amorphous Si70N19H11 at 2.304 g/cm³ | r²SCAN+rVV10 (remark: a learned potential made the glass; this method failed its lab check; its conductivities tend to be low) | Allen–Feldman κ at 100 K: 0.394 W/mK | Allen–Feldman κ at 150 K: 0.536 W/mK | Allen–Feldman κ at 200 K: 0.621 W/mK | Allen–Feldman κ at 250 K: 0.673 W/mK | Allen–Feldman κ at 400 K: 0.745 W/mK | Allen–Feldman κ at 500 K: 0.766 W/mK
amorphous Sb20Ge14Se50S16 | r²SCAN+rVV10 (remark: a learned potential made the glass; this method failed its lab check; its conductivities tend to be low) | Allen–Feldman κ at 100 K: 0.136 W/mK | Allen–Feldman κ at 150 K: 0.144 W/mK | Allen–Feldman κ at 200 K: 0.148 W/mK | Allen–Feldman κ at 250 K: 0.150 W/mK | Allen–Feldman κ at 400 K: 0.152 W/mK | Allen–Feldman κ at 500 K: 0.153 W/mK
melt-quenched amorphous Sn0.8Ge0.14Zn0.06O1.94 | r²SCAN+rVV10 (remark: a learned potential made the glass; this method failed its lab check; its conductivities tend to be low) | Allen–Feldman κ at 600 K: 0.881 W/mK
melt-quenched amorphous Zr0.5Ti0.36Bi0.14O1.93 | r²SCAN+rVV10 (remark: a learned potential made the glass; this method failed its lab check; its conductivities tend to be low) | Allen–Feldman κ at 100 K: 0.430 W/mK | Allen–Feldman κ at 150 K: 0.628 W/mK | Allen–Feldman κ at 200 K: 0.774 W/mK | Allen–Feldman κ at 250 K: 0.877 W/mK | Allen–Feldman κ at 400 K: 1.04 W/mK | Allen–Feldman κ at 500 K: 1.09 W/mK
melt-quenched amorphous Zr0.9Ge0.05Hf0.05O2 | r²SCAN+rVV10 (remark: a learned potential made the glass; this method failed its lab check; its conductivities tend to be low) | Allen–Feldman κ at 600 K: 1.23 W/mK
melt-quenched amorphous Si–B–C–H (55 at.% Si, 29 at.% B, 5 at.% C and 11 at.% H, 2.268 g/cm3) | r²SCAN+rVV10 (remark: a learned potential made the glass; this method failed its lab check; its conductivities tend to be low) | Allen–Feldman κ at 600 K: 0.767 W/mK
melt-quenched amorphous Ti0.51Bi0.4Nb0.09O1.845 | r²SCAN+rVV10 (remark: a learned potential made the glass; this method failed its lab check; its conductivities tend to be low) | Allen–Feldman κ at 600 K: 0.930 W/mK
amorphous Zr70La16Si14 oxide | r²SCAN+rVV10 (remark: a learned potential made the glass; this method failed its lab check; its conductivities tend to be low) | Allen–Feldman κ at 100 K: 0.442 W/mK | Allen–Feldman κ at 150 K: 0.617 W/mK | Allen–Feldman κ at 200 K: 0.740 W/mK | Allen–Feldman κ at 250 K: 0.825 W/mK | Allen–Feldman κ at 400 K: 0.958 W/mK | Allen–Feldman κ at 500 K: 0.999 W/mK
melt-quenched amorphous C–H (81 at.% C and 19 at.% H, 2.819 g/cm3) | r²SCAN+rVV10 (remark: a learned potential made the glass; the glass is under strong stress; this method failed its lab check; its conductivities tend to be low) | Allen–Feldman κ at 600 K: 3.06 W/mK
melt-quenched amorphous Se73Si27 | r²SCAN+rVV10 (remark: a learned potential made the glass; this method failed its lab check; its conductivities tend to be low) | Allen–Feldman κ at 100 K: 0.109 W/mK | Allen–Feldman κ at 150 K: 0.120 W/mK | Allen–Feldman κ at 200 K: 0.127 W/mK | Allen–Feldman κ at 250 K: 0.132 W/mK | Allen–Feldman κ at 400 K: 0.139 W/mK | Allen–Feldman κ at 500 K: 0.140 W/mK
amorphous Ta58La42 oxide | r²SCAN+rVV10 (remark: a learned potential made the glass; this method failed its lab check; its conductivities tend to be low) | Allen–Feldman κ at 600 K: 0.793 W/mK
melt-quenched amorphous Sn0.65Al0.26Mg0.09O1.78 | r²SCAN+rVV10 (remark: a learned potential made the glass; this method failed its lab check; its conductivities tend to be low) | Allen–Feldman κ at 600 K: 1.03 W/mK
melt-quenched amorphous S19Sb49Te32 | r²SCAN+rVV10 (remark: a learned potential made the glass; this method failed its lab check; its conductivities tend to be low) | Allen–Feldman κ at 600 K: 0.163 W/mK
melt-quenched amorphous Nb0.59Ti0.18Ba0.13Si0.1O2.165 | r²SCAN+rVV10 (remark: a learned potential made the glass; this method failed its lab check; its conductivities tend to be low) | Allen–Feldman κ at 100 K: 0.373 W/mK | Allen–Feldman κ at 150 K: 0.509 W/mK | Allen–Feldman κ at 200 K: 0.606 W/mK | Allen–Feldman κ at 250 K: 0.677 W/mK | Allen–Feldman κ at 400 K: 0.799 W/mK | Allen–Feldman κ at 500 K: 0.840 W/mK
melt-quenched amorphous Ge35Te65 | r²SCAN+rVV10 (remark: a learned potential made the glass; this method failed its lab check; its conductivities tend to be low) | Allen–Feldman κ at 100 K: 0.133 W/mK | Allen–Feldman κ at 150 K: 0.138 W/mK | Allen–Feldman κ at 200 K: 0.140 W/mK | Allen–Feldman κ at 250 K: 0.141 W/mK | Allen–Feldman κ at 400 K: 0.142 W/mK | Allen–Feldman κ at 500 K: 0.142 W/mK
melt-quenched amorphous Si-Mg-P-O (cation ratio Si:Mg:P = 58:21:21) | r²SCAN+rVV10 (remark: a learned potential made the glass; this method failed its lab check; its conductivities tend to be low) | Allen–Feldman κ at 100 K: 0.432 W/mK | Allen–Feldman κ at 150 K: 0.597 W/mK | Allen–Feldman κ at 200 K: 0.710 W/mK | Allen–Feldman κ at 250 K: 0.792 W/mK | Allen–Feldman κ at 400 K: 0.935 W/mK | Allen–Feldman κ at 500 K: 0.988 W/mK
melt-quenched amorphous In0.51Ge0.22Si0.14Zn0.13O1.615 | r²SCAN+rVV10 (remark: a learned potential made the glass; this method failed its lab check; its conductivities tend to be low) | Allen–Feldman κ at 100 K: 0.386 W/mK | Allen–Feldman κ at 150 K: 0.494 W/mK | Allen–Feldman κ at 200 K: 0.564 W/mK | Allen–Feldman κ at 250 K: 0.611 W/mK | Allen–Feldman κ at 400 K: 0.685 W/mK | Allen–Feldman κ at 500 K: 0.708 W/mK
amorphous As29Ge16Si13Te42 | r²SCAN+rVV10 (remark: a learned potential made the glass; this method failed its lab check; its conductivities tend to be low) | Allen–Feldman κ at 100 K: 0.121 W/mK | Allen–Feldman κ at 150 K: 0.126 W/mK | Allen–Feldman κ at 200 K: 0.128 W/mK | Allen–Feldman κ at 250 K: 0.129 W/mK | Allen–Feldman κ at 400 K: 0.131 W/mK | Allen–Feldman κ at 500 K: 0.131 W/mK
melt-quenched amorphous B0.75N0.15Si0.1 (2.356 g/cm3) | r²SCAN+rVV10 (remark: a learned potential made the glass; this method failed its lab check; its conductivities tend to be low) | Allen–Feldman κ at 100 K: 0.435 W/mK | Allen–Feldman κ at 150 K: 0.727 W/mK | Allen–Feldman κ at 200 K: 0.968 W/mK | Allen–Feldman κ at 250 K: 1.15 W/mK | Allen–Feldman κ at 400 K: 1.48 W/mK | Allen–Feldman κ at 500 K: 1.59 W/mK
melt-quenched amorphous La0.56Al0.44OxNy (N/(N+O) = 0.3) | r²SCAN+rVV10 (remark: a learned potential made the glass; this method failed its lab check; its conductivities tend to be low) | Allen–Feldman κ at 100 K: 0.383 W/mK | Allen–Feldman κ at 150 K: 0.527 W/mK | Allen–Feldman κ at 200 K: 0.629 W/mK | Allen–Feldman κ at 250 K: 0.701 W/mK | Allen–Feldman κ at 400 K: 0.812 W/mK | Allen–Feldman κ at 500 K: 0.845 W/mK
melt-quenched amorphous B0.8C0.2 (1.972 g/cm3) | r²SCAN+rVV10 (remark: a learned potential made the glass; this method failed its lab check; its conductivities tend to be low) | Allen–Feldman κ at 100 K: 0.410 W/mK | Allen–Feldman κ at 150 K: 0.712 W/mK | Allen–Feldman κ at 200 K: 0.978 W/mK | Allen–Feldman κ at 250 K: 1.19 W/mK | Allen–Feldman κ at 400 K: 1.58 W/mK | Allen–Feldman κ at 500 K: 1.71 W/mK
melt-quenched amorphous Si–N–H (42 at.% Si, 32 at.% N and 26 at.% H, 2.024 g/cm3) | r²SCAN+rVV10 (remark: a learned potential made the glass; this method failed its lab check; its conductivities tend to be low) | Allen–Feldman κ at 100 K: 0.297 W/mK | Allen–Feldman κ at 150 K: 0.425 W/mK | Allen–Feldman κ at 200 K: 0.515 W/mK | Allen–Feldman κ at 250 K: 0.579 W/mK | Allen–Feldman κ at 400 K: 0.690 W/mK | Allen–Feldman κ at 500 K: 0.727 W/mK
melt-quenched amorphous Bi0.5Ta0.5O2 | r²SCAN+rVV10 (remark: a learned potential made the glass; this method failed its lab check; its conductivities tend to be low) | Allen–Feldman κ at 100 K: 0.295 W/mK | Allen–Feldman κ at 150 K: 0.396 W/mK | Allen–Feldman κ at 200 K: 0.471 W/mK | Allen–Feldman κ at 250 K: 0.526 W/mK | Allen–Feldman κ at 400 K: 0.616 W/mK | Allen–Feldman κ at 500 K: 0.645 W/mK
amorphous Si88H12 at 2.281 g/cm³ | r²SCAN+rVV10 (remark: a learned potential made the glass; this method failed its lab check; its conductivities tend to be low) | Allen–Feldman κ at 100 K: 0.420 W/mK | Allen–Feldman κ at 150 K: 0.545 W/mK | Allen–Feldman κ at 200 K: 0.618 W/mK | Allen–Feldman κ at 250 K: 0.662 W/mK | Allen–Feldman κ at 400 K: 0.720 W/mK | Allen–Feldman κ at 500 K: 0.735 W/mK
melt-quenched amorphous Ge48S15Te37 | r²SCAN+rVV10 (remark: a learned potential made the glass; this method failed its lab check; its conductivities tend to be low) | Allen–Feldman κ at 100 K: 0.163 W/mK | Allen–Feldman κ at 150 K: 0.172 W/mK | Allen–Feldman κ at 200 K: 0.176 W/mK | Allen–Feldman κ at 250 K: 0.178 W/mK | Allen–Feldman κ at 400 K: 0.180 W/mK | Allen–Feldman κ at 500 K: 0.181 W/mK
melt-quenched amorphous Ge10S85Si5 | r²SCAN+rVV10 (remark: a learned potential made the glass; this method failed its lab check; its conductivities tend to be low) | Allen–Feldman κ at 600 K: 0.167 W/mK
melt-quenched amorphous Ga0.63Zn0.37O1.315 | r²SCAN+rVV10 (remark: a learned potential made the glass; this method failed its lab check; its conductivities tend to be low) | Allen–Feldman κ at 600 K: 0.908 W/mK
melt-quenched amorphous Ba0.34Ti0.07Te0.59O1.66 | r²SCAN+rVV10 (remark: a learned potential made the glass; this method failed its lab check; its conductivities tend to be low) | Allen–Feldman κ at 600 K: 0.439 W/mK
melt-quenched amorphous Ge9Sb16Se75 | r²SCAN+rVV10 (remark: a learned potential made the glass; this method failed its lab check; its conductivities tend to be low) | Allen–Feldman κ at 100 K: 0.126 W/mK | Allen–Feldman κ at 150 K: 0.132 W/mK | Allen–Feldman κ at 200 K: 0.134 W/mK | Allen–Feldman κ at 250 K: 0.136 W/mK | Allen–Feldman κ at 400 K: 0.137 W/mK | Allen–Feldman κ at 500 K: 0.137 W/mK
melt-quenched amorphous Hf0.53Zr0.26Al0.13Ba0.08OxNy (N/(N+O) = 0.28) | r²SCAN+rVV10 (remark: a learned potential made the glass; this method failed its lab check; its conductivities tend to be low) | Allen–Feldman κ at 600 K: 0.900 W/mK
melt-quenched amorphous Si0.88Zr0.12O2 | r²SCAN+rVV10 (remark: a learned potential made the glass; this method failed its lab check; its conductivities tend to be low) | Allen–Feldman κ at 600 K: 0.980 W/mK
amorphous Ge25Sb25Se50 | r²SCAN+rVV10 (remark: a learned potential made the glass; this method failed its lab check; its conductivities tend to be low) | Allen–Feldman κ at 600 K: 0.170 W/mK